DFT-r2SCAN predicts that orthorhombic SmTi4N6 (Cmcm) (remark: 4f moments left out) has a total spin moment of 0.00 μB per formula unit.
r2SCAN+U predicts that monoclinic Na3Ni3MnO8 (C2/m) (remark: the magnetic order is undecided) has a total spin moment of 6.0 μB per formula unit.
DFT-r2SCAN predicts that hexagonal CsFeGeO4 (P63) has a total spin moment of 0.00 μB per formula unit.
DFT-PBE gives hexagonal YbCN3H3 (P63/m) a total spin moment of 0.00 μB per formula unit.
DFT-PBE predicts that β-NaFeO2-type lithium thiogallate has a total spin moment of 0.00 μB per formula unit.
DFT-r2SCAN predicts that tetragonal NiRuRhPt (I-4m2) has a total spin moment of 0.00 μB per formula unit.
PBE+U gives orthorhombic EuOs2Si2 (Fddd) (remark: another spin order may be lower) a total spin moment of 6.99 μB per formula unit.
r2SCAN+rVV10 gives tetragonal SiS2 (silicon disulfide) (P42/nmc) a total spin moment of 0.00 μB per formula unit.
DFT-r2SCAN predicts that cubic MgPdAl2 (Fm-3m) has a total spin moment of 0.00 μB per formula unit.
DFT-r2SCAN gives orthorhombic ZrNiAg2 (Pmma) a total spin moment of 0.00 μB per formula unit.
r2SCAN+D4 predicts that monoclinic TeCl2 (tellurium dichloride) (C2) has a total spin moment of 0.00 μB per formula unit.
DFT-r2SCAN predicts that rhombohedral MgBe6N4 (R-3m) has a total spin moment of 0.00 μB per formula unit.